We ran r2SCAN+rVV10 on CdCu$_{2}$GeTe$_{2}$Se$_{2}$ [#42] and found that its vibrational entropy (50 K) is 55.2 J/(mol K), its vibrational entropy (100 K) is 134.4 J/(mol K), its vibrational entropy (200 K) is 249.6 J/(mol K), its vibrational entropy (298 K) is 324.8 J/(mol K), its vibrational entropy (600 K) is 461.6 J/(mol K) and its vibrational entropy (1000 K) is 562.4 J/(mol K). We ran r2SCAN meta-GGA on Pd$_{3}$Si [#62] and found that its vibrational entropy (50 K) is 14.0 J/(mol K), its vibrational entropy (100 K) is 45.6 J/(mol K), its vibrational entropy (200 K) is 96.8 J/(mol K), its vibrational entropy (298 K) is 132.4 J/(mol K), its vibrational entropy (600 K) is 199.6 J/(mol K) and its vibrational entropy (1000 K) is 249.6 J/(mol K). We ran r2SCAN meta-GGA on KSi [#218] and found that its vibrational entropy (50 K) is 10.4 J/(mol K), its vibrational entropy (100 K) is 28.6 J/(mol K), its vibrational entropy (200 K) is 55.2 J/(mol K), its vibrational entropy (298 K) is 73.0 J/(mol K), its vibrational entropy (600 K) is 106.4 J/(mol K) and its vibrational entropy (1000 K) is 131.6 J/(mol K). When CoCs$_{3}$Br$_{5}$ [#140] is calculated with r2SCAN+U+rVV10, the vibrational entropy (50 K) is 123.3 J/(mol K), the vibrational entropy (100 K) is 243.9 J/(mol K), the vibrational entropy (200 K) is 386.1 J/(mol K), the vibrational entropy (298 K) is 473.4 J/(mol K), the vibrational entropy (600 K) is 628.2 J/(mol K) and the vibrational entropy (1000 K) is 742.5 J/(mol K).